## orthorhombic PtAu2Zn2 [Cmmm, No. 65]
r2SCAN meta-GGA results
400–700 nm absorption cross section per volume of a sphere in water in the small-particle limit: 22 μm²/μm³
700–1350 nm absorption cross section per volume of a sphere in water in the small-particle limit: 4.2 μm²/μm³